With r²SCAN+rVV10 with HSE06 band edges, we obtain for $\mathrm{Se_{i}}$ in In$_{2}$TeSe$_{2}$ (space group I4$_{1}$md, no. 109) (remark: further charges may be stable) a transition level above valence band (0/-2) of 1.96 eV and a transition level below conduction band (0/-2) of 0.24 eV.